Crystal  Symmetry  Theory  Remark  Net moment per formula unit [μB]
Ca5Pt3  I4/mcm  r2SCAN+rVV10  -  0.00
Hf2N4Ti  Fd-3m  r2SCAN+rVV10  -  0.00
PrCuS2  P21/c  r2SCAN+rVV10  4f moments left out  0.00
EuO6SbTi  P312  r²SCAN  -  6.00
Ce5P4S  Immm  HSE06  -  5.19
Cr2Na2S6Ti  C2/m  r²SCAN  -  0.00
CdFe3  Cmmm  TM  doubtful: a reported test of magnetic order or of stability may not show what is said of it; another spin order may be lower  7.45
Cl6MgV2  R3  r2SCAN+U  -  6.00
AuF5FeK  Imma  r²SCAN  -  0.00
Ca5NaNi4O12  C2  r2SCAN+U  the magnetic order is undecided  3.00
1T-RhTe2  -  vdW-DF3-opt2  -  0.00
Heusler Co2GeMn  -  GGA-PBE  -  5.0
epsilon-O5PV  Cc  r²SCAN  -  0.00
Co2Y9Zn8  Cmmm  r²SCAN  -  0.73
FeRbS3Zr  Cmcm  r²SCAN  -  3.0
Co2Ge7U3  Cmmm  r²SCAN  -  0.00
Au3Bi4La3  I-43d  HSE06  -  0.00
CoFe2NiPt2  P4mm  GGA-PBEsol  another spin order may be lower  8.80
Li2NiSnO4  P2/m  r2SCAN+U  -  0.00
Cu2FeGe4Sr4Zn  P3m1  r²SCAN  -  0.00
Be4Li5Mo8N32Si12  C2/m  r2SCAN+rVV10  -  0.00
Ca7F48Nb8Sn  Cm  r²SCAN  the magnetic order is undecided  8.00
NaPt5Be4  Pmmm  r²SCAN  -  0.00
Se2V  P-3m1  PBE+D3(BJ)  not the ground state  0.39
Ba2CaO6Te  Fm-3m  r²SCAN  -  0.00
BHo  Cmcm  optB86b-vdW  4f moments left out  0.00
CoBe6B2  P-62m  r²SCAN  the magnetic order is undecided  0.00
FeNbO6PbSr  F-43m  LDA+SOC  not the ground state  4.09
C40 Si2Ta  -  optB88-vdW  -  0.00
Br2Cl4Rb2U  C2/m  r2SCAN+U  -  2.00
BiMnNi2  P6_3/mmc  r2SCAN+rVV10  -  4.67
Na2Pb2Se2Te  R-3m  r2SCAN+rVV10  -  0.00